DFT results

Crystal  Space group  Case  Theory  Remark  Result
Zr₄GaC₂  Cmcm  -  r²SCAN  -  V/N 16.5 A^3/atom
Ba₄GaAs₄  P4₂/nmc  -  r²SCAN+rVV10  -  calculated bandgap energy 0.00 eV
SnS  R3m  (011̄2) slab  r²SCAN+rVV10  -  surface energy 0.22 J/m2
Y₂Rh₃Ge  R3̄m  -  r²SCAN  -  principal component of the electric field gradient at the yttrium site 2.98 ×10²¹ V/m²; EFG asymmetry parameter η at the Y site 0.00; principal component of the electric field gradient at the rhodium site 8.77 ×10²¹ V/m²; EFG asymmetry parameter η at the Rh site 0.79; principal component of the electric field gradient at the germanium site -6.56 ×10²¹ V/m²; EFG asymmetry parameter η at the Ge site 0.00
Zr(PO₄)F  C2/c  hydrogen at an interstitial site (Hᵢ)  DD-RSH-CAM  -  trap level E_t − E_v (+1/-1) 6.15 eV; trap depth E_c − E_t (+1/-1) 2.53 eV
Zr₂Sn₂S₇Se  Cm  -  MACE-MPA-0 (machine-learned potential)  -  B_0 36 GPa
Ba2Zn4GaSi3  P-4m2  -  r²SCAN  -  real part of the relative permittivity at 633 nm 8.8; imaginary part of the dielectric function at 633 nm 17
Au₂InSnBi  C2/m  -  r²SCAN+rVV10  -  plasma frequency ω_p 5.37 eV; square root of the mean-square Fermi velocity 8.41 ×10⁵ m/s; product of resistivity and mean free path 15.4 ×10⁻¹⁶ Ω m²; lowest free-carrier plasma energy 4.45 eV; ħω_p (max) 6.15 eV; product of resistivity and electron mean free path along the most favourable axis 12.4 ×10⁻¹⁶ Ω m²
W3MoTe6Se2  P-6m2  -  HSE06  -  calculated E_g (direct) 0.63 eV; calculated SOC-corrected band gap 0.29 eV; calculated min. direct gap (incl. SOC) 0.29 eV
MgGaN  P4/nmm  calculated at 300 K  r²SCAN  -  frequency ω at which the normalized cumulative κ_L of 100 nm grains reaches 50% 124 cm^-1; frequency ω at which the normalized cumulative κ_L of 100 nm grains reaches 90% 338 cm^-1
CaZn(TeO3)2  C2/c  -  r²SCAN+rVV10  -  B/G 2.00; P-wave velocity V_P 3.38 km s⁻¹; transverse acoustic velocity 1.85 km s⁻¹; mean sound speed 2.07 km s⁻¹; θ_D 240 K; κ_ph,min 0.60 W m-1 K-1
C6H2Ga2Cl2O4  P-1  -  LDA  -  calculated smallest direct gap 0.919 eV
RbLiAmO3  Cmcm  -  r²SCAN  -  spontaneous magnetization 0.61 T; spin polarization at E_F 100 %
Cs₂RbAlF₆  Fm3̄m  -  PBEsol  -  lowest zone-center optical phonon frequency (negative if imaginary) 45.93 cm^-1; ⟨ε_∞⟩ 2.296; zero-frequency electronic refractive index (directional average) 1.515; extraordinary minus ordinary refractive index 0.000
PdPtS₂  Pmmm  valence-band holes  r²SCAN + spin-orbit coupling  The undoped crystal's own electrons and holes change the coefficient by 10 μV/K or more up to 10¹⁹ per cm³ at 300 K, up to 10²⁰ at 600 K and up to 10²⁰ at 900 K, and the second set's often at heavier doping and lower temperature too. Those values hang on the gap, and on giving electrons and holes the same relaxation time. r2SCAN usually makes a gap too narrow. HSE06 gives these bands a gap of 0.96 eV  300 K Seebeck coefficient when doped to 1e+18 carriers per cubic centimeter 204 uV/K; 300 K Seebeck coefficient when doped to 1e+19 carriers per cubic centimeter 324 uV/K; 300 K Seebeck coefficient when doped to 1e+20 carriers per cubic centimeter 190 uV/K; 300 K Seebeck coefficient when doped to 1e+21 carriers per cubic centimeter 95 uV/K
Cr₂MnRu  Pmmm  -  r²SCAN  -  imaginary part of the dielectric constant due to interband transitions at 3 eV 22; imaginary part of the dielectric constant due to interband transitions at 5 eV 11
In₂Te₃  I4₁md  missing tellurium atom (VTe), Wyckoff 8b, (x, y, z) = (0, 0.24, 0.23)  r²SCAN+rVV10 with HSE06 band edges  -  emission linewidth at 300 K for hole capture by the -1 charge state 0.40 eV
BaMgCoF6  C2/c  (111) surface, ending in F over F and Mg, from the bulk band edges  HSE06  -  CBM depth below vacuum 1.69 eV
SrCa₂LaAg₄  R3̄m  -  r²SCAN  -  DOS at E_F 0.65 per eV per atom
BaSiN2  Cmce  -  r²SCAN  -  formation energy from the elements -1.37 eV per atom
CdBO₂(OH)  P2₁/c  -  HSE06  -  calculated E_g (direct) 4.69 eV; calculated SOC-corrected band gap 4.58 eV
Sc₇NiCl₁₂  R3̄  neutral missing scandium atom (VSc) (next to 5 Cl and 1 Ni), cell size N_atoms = 40  optPBE-vdW  -  calculated E_LUMO − E_HOMO 0.000 eV
GeSi₇  P4̄3m  (111) slab, 4 Si termination above GeSi₃, from the bulk band edges  HSE06  -  CBM depth below vacuum 4.25 eV
CaTaO₂N  Pmc2₁  conduction-band electrons  r²SCAN + spin-orbit coupling  -  (PF/τ)_max (300 K) 16 ×10¹⁰ W/(m K² s); (PF/τ)_max (600 K) 42 ×10¹⁰ W/(m K² s); (PF/τ)_max (900 K) 67 ×10¹⁰ W/(m K² s)
La₂AlGe₃  Pmm2  -  r²SCAN  -  spectral extent of optical hyperbolicity 0.00 eV; average interband contribution to Im(ε) in the 800–2500 nm range 50
C22H18CuEr2N2O18  P-1  -  r²SCAN+rVV10  -  stiffness coefficient c11 44.5 GPa; stiffness coefficient c12 14.1 GPa; stiffness coefficient c13 24.7 GPa; stiffness coefficient c22 29.1 GPa; stiffness coefficient c23 16.5 GPa; stiffness coefficient c33 39.6 GPa
IrPtCu  C2/m  -  MACE-MPA-0 (machine-learned potential)  -  B_0 235 GPa
ZnO  -  lithium at an interstitial site adjacent to oxygen-site nitrogen (Liᵢ–N(O))  HSE06  N_O–Li_i(+4) may not be converged  metastable trap level E_t − E_v (+4/+3) 0.29 eV; metastable trap depth E_c − E_t (+4/+3) 2.24 eV
Cu2ZrTe3  C2/m  F on Te's site, site 4i at 0.42 0 0.64, in the growth that favours it most  r²SCAN+rVV10 with HSE06 band edges  -  formation energy E_f of the defect with charge +1 for a Fermi level at the top of the valence band 1.80 eV; formation energy E_f of the defect with charge 0 for a Fermi level at the top of the valence band 2.04 eV
RbTlGeSe₂S  C2/m  -  r²SCAN+rVV10  -  principal component of the electric field gradient at the rubidium site 3.21 ×10²¹ V/m²; EFG asymmetry parameter η at the Rb site 0.01; Rb quadrupolar coupling magnitude 10.4 MHz; max. NQR freq. (Rb) 5.18 MHz; principal component of the electric field gradient at the thallium site -9.75 ×10²¹ V/m²; EFG asymmetry parameter η at the Tl site 0.19
Rh4Zn3Ga  I4/mmm  -  r²SCAN  -  nearest-neighbour Rh–Ga distance 2.58 Å; nearest-neighbour Rh–Zn distance 2.58 Å
NbCo₄Zn  F4̄3m  -  r²SCAN  -  magnetic moment 0.90 μB/atom